Calculated properties

Within MACE-MPA-0 (machine-learned potential), Te substituting for As in Ga4P3As [P2221] (1 in 4) is found to have a ΔE_sub of 0.3 eV.

Within HSE06, Ba at the Sr position in SrZnF₄ [No. 15] (sublattice concentration 1/4) (remark: doubtful: it includes the strain energy of another functional's geometry) is found to have a ΔE_sub of 0.2 eV.

Within LDA, Hg at the Zn position in Ti₃WZn₂ [No. 123] (sublattice concentration 1/8) (remark: doubtful: it includes the strain energy of another functional's geometry) is found to have a ΔE_sub of 0.1 eV.

As at the Si position in CaPdAlSi₂ [No. 119] (sublattice concentration 1/18) was studied in r²SCAN+SOC (remark: doubtful: it includes the strain energy of another functional's geometry), where its ΔE_sub equals 0.0 eV.

Within r²SCAN+D3(BJ)-ATM, I at the Br position in Cs₂OsCl₅Br [No. 107] (sublattice concentration 1/4) is found to have a ΔE_sub of 0.5 eV.

Within WC, Al at the Si position (4-fold site) in a sheet of Si₂Te₃ (silicon telluride) (sublattice concentration 1/16) (remark: doubtful: it includes the strain energy of another functional's geometry) is found to have a ΔE_sub of -0.3 eV.

Bi at the Sb position in Cu₃SbS₄ [No. 31] (sublattice concentration 1/4) was studied in PBEsol, where its ΔE_sub equals -0.1 eV.

V substituting for Zr (site 2 of 3) in Hf5Zr3C8 [P3m1] (1 in 9) was studied in r2SCAN, where its ΔE_sub equals 1.7 eV.